W0.5Mo0.5S2/WSe2 van der Waals heterostructure by r2SCAN+rVV10 → interfacial binding energy (Eb) 17.7 meV/Å², interface spacing 3.50 angstrom, interface dipole (ID) 0.0390 eV
BiOBr/BiTeCl van der Waals heterostructure by r2SCAN+rVV10 → interfacial binding energy (Eb) 9.70 meV/Å², interface spacing 3.337 angstrom
HfSSe on HfS2 by r2SCAN+rVV10 → interfacial binding energy (Eb) 13.85 meV/Å², interface spacing 3.364 angstrom, interface dipole (ID) -0.004 eV
SnSe/BiTeI van der Waals heterostructure by r2SCAN+rVV10 (remark: unreliable, as it has next to no gap) → interfacial binding energy (Eb) 14.94 meV/Å², interface spacing 3.489 angstrom
ZrNBr on GeS by r2SCAN+rVV10 → interfacial binding energy (Eb) 14.8 meV/Å², interface spacing 3.35 angstrom, interface dipole (ID) -0.118 eV
SnSe/PtTeS van der Waals heterostructure by r2SCAN+rVV10 (remark: unreliable, as it has next to no gap) → interfacial binding energy (Eb) 25.4 meV/Å², interface spacing 2.96 angstrom, interface dipole (ID) -0.889 eV